Simulation summary

compound, symmetry, functional, remark, result
silica, P21/c, SevenNet-0+D3(BJ) (machine-learned potential), doubtful, unit cell volume (72 atoms) 1126 Å³; volume per atom 15.64 Å³
Hf2TiSi6, C222, rMS-RPBEl, -, unit cell volume 277.8 Å³; number of formula units Z 2; volume per atom 15.43 Å³
Zn2SnTe4, I-4, LDA, -, unit cell volume (Z = 2) 422.6 Å³
defect chalcopyrite zinc gallium selenide, -, optB88-vdW, -, unit cell volume (14 atoms) 344.4 Å³; volume per atom 24.60 Å³